DFT results

At the DFT-r2SCAN level, CaIr$_2$GaGe (#129) shows an average Ca Bader charge of 1.45 e, an average Ir Bader charge of -1.15 e, an average Ga Bader charge of 0.52 e and an average Ge Bader charge of 0.33 e.
According to r²SCAN+U, BaFe(AsO$_4$)$_2$ (#5) has an average Ba Bader charge of 1.70 e, an average Fe Bader charge of 2.01 e, an average As Bader charge of 2.78 e and an average O Bader charge of -1.16 e.